Simulation summary

crystal, symmetry, functional, unit cell volume [Å³], number of atoms in the cell, volume per atom [Å³]
Al₃NiPt₂, "P4/mmm, no. 123", r²SCAN, 81.24, 6, 13.54